1. AgFeCl5 [C2/c]: r²SCAN+U+rVV10 electron band mass 0.64 m₀
2. C8H12N2O3 [P2_1]: r²SCAN+rVV10 electron band mass 1.60 m₀
3. Sr2PdH4 [I4/mmm]: DFT (r2SCAN) electron band mass 0.43 m₀
4. C10H8N6 [P2_1]: r²SCAN+D3(BJ) (remark: doubtful) electron band mass 4.70 m₀
5. CCl3F3Si [C2/m], +1.6% uniaxial strain along [100]: rVV10 electron band mass 1.96 m₀
6. brannerite-type CuV2O6 [C2/m]: DFT (r2SCAN) electron band mass 17.00 m₀
7. LiBaLuSe3 [Cmcm]: r²SCAN+rVV10 electron band mass 0.45 m₀
8. Sr3(SeO3)2I2 [C2]: DFT (r2SCAN) electron band mass 2.70 m₀